Simulation summary

| Compound | Symmetry | Method | Result |
|---|---|---|---|
| HLuO2 | Pa-3 | DFT-PBEsol | unit cell volume (Z = 4) 159.7 Å³ |
| Co8Ir | No. 139 | DFT-r2SCAN | cell volume (18 atoms) 204.7 Å³ |
| γ-PdCl2 | - | optPBE-vdW | unit cell volume 140.0 Å³; number of atoms in the cell 6 |
| Ruddlesden–Popper Sr4Ti3O10 | - | r2SCAN+U+rVV10 | cell volume V (Z = 2) 426.7 Å³ |
| La2HfN | Immm | PET-OMat-S (machine-learned potential) | unit cell volume 206.5 Å³; number of formula units Z 2 |
| HgInAsSe | No. 8 | PET-OMat-S (machine-learned potential) | unit cell volume 242.0 Å³; number of atoms in the cell 8 |
| B1 HfC | - | DFT-PBE | conventional cell volume 100.8 Å³; number of atoms in the cell 8 |
| MnFeO(PO4) | C2/c | r2SCAN+U | cell volume V 367.0 Å³; number of formula units Z 4; volume per atom 11.47 Å³ |
| Zn2SnGeN4 | No. 7 | r2SCAN+D3(BJ) | unit-cell volume 196.0 Å³; number of formula units Z 2; volume per atom 12.25 Å³ |
| Cs2Ba2BiSb | No. 115 | r2SCAN+D3(BJ)-ATM | unit-cell volume 636.9 Å³; number of formula units Z 2 |
| TaRu3 | Pm-3m | r2SCAN+rVV10 | volume of the unit cell 57.94 Å³; number of atoms in the cell 4 |
| ScHSSe | No. 36 | MACE-MPA-0+D3(BJ) (machine-learned potential) | unit cell volume 327.6 Å³; number of formula units Z 4 |